First-principles data

crystal; space group; system; theory; remark; result
monoclinic Zr10Al29; C2/m, No. 12; no spin; r²SCAN; -; "crystal density 4.10 g/cm³; energy of cohesion 4.62 eV atom⁻¹; electronic density of states at the Fermi level N(E_F) 0.311 per eV per atom"
orthorhombic AlBN2; Cmc21, No. 36; -; r²SCAN; -; "crystal density 2.84 g/cm³; decomposition energy (negative if stable) 153 meV per atom; energy of cohesion 6.19 eV atom⁻¹"
monoclinic CoTiMoS6; P2/m, No. 10; -; r2SCAN+rVV10; -; "crystal density 3.99 g/cm³; decomposition energy (negative if stable) 181 meV per atom; energy of cohesion 4.64 eV atom⁻¹; electronic density of states at the Fermi level N(E_F) 0.21 per eV per atom"
monoclinic Fr2BiCu3F11; Cm, No. 8; -; r2SCAN+U; -; "crystal density 6.05 g/cm³; decomposition energy (negative if stable) 24 meV per atom"
hexagonal Ba4Zn3Ga5; P-6m2, No. 187; -; r²SCAN; -; "crystal density 5.28 g/cm³; decomposition energy (negative if stable) 30 meV per atom; energy of cohesion 2.66 eV atom⁻¹; electronic density of states at the Fermi level N(E_F) 0.53 per eV per atom"
Ge49Sb18Se33 glass; -; -; r2SCAN+rVV10; a learned potential made the glass; volumetric mass density 5.14 g/cm³
ThNi2Pt3; P6/mmm; -; r²SCAN; -; "crystal density 15.64 g/cm³; decomposition energy (negative if stable) 27 meV per atom; energy of cohesion 6.12 eV atom⁻¹; electronic density of states at the Fermi level N(E_F) 0.88 per eV per atom"
triclinic Co2Pd3O9; P-1, No. 2; -; r²SCAN; -; "crystal density 6.92 g/cm³; decomposition energy (negative if stable) 35 meV per atom; energy of cohesion 4.11 eV atom⁻¹"